Computed values

[OFR2] TaNbN (space group P-3m1), Nb_i^0 center, 24-atom cell, from the pure elements (remark: doubtful: it includes the strain energy of another functional's geometry): formation energy E_f = 8.62 eV
[r²SCAN] HfZrNi4In2 (space group P-6m2): EFG tensor eigenvalue Vzz for Hf = -13.6 ×10²¹ V/m², ηQ(Hf) = 0.00, absolute value of eQV_zz/h at the hafnium nucleus = 1108 MHz, position of the highest-frequency peak in the hafnium NQR spectrum = 237 MHz, EFG tensor eigenvalue Vzz for Zr = -5.17 ×10²¹ V/m², ηQ(Zr) = 0.00
[r²SCAN] alpha-titanium, +2.4% biaxial strain in the (10-10) plane: wavenumber of the lowest-lying optical phonon at the Brillouin zone centre (negative if imaginary) = 137.2 1/cm
[r2SCAN+rVV10] SrThP2S8 (space group P42/mbc): average volume of strontium atoms by Bader partitioning = 19.1 Å³, average volume of thorium atoms by Bader partitioning = 20.3 Å³, average volume of phosphorus atoms by Bader partitioning = 10.0 Å³, average volume of sulfur atoms by Bader partitioning = 29.7 Å³
[r²SCAN] In5S8 (space group F-43m): calculated density = 4.44 g/cm3
[r2SCAN+rVV10] In0.756Al0.244As (space group F-43m), random alloy: mixing enthalpy ΔH_mix = 7.7 meV/atom, symmetric Margules parameter W = 0.083 eV per shared site, calculated density = 5.24 g/cm3, relative excess volume V^E/V_Vegard = -0.3 %
[r2SCAN, from the Fermi surface] Hf3InN (space group Cmcm): mean free-carrier plasma frequency ωpl = 3.79 eV
[r²SCAN] V2Ni9Cu (space group P4/mmm): spin-wave bandwidth = 60 meV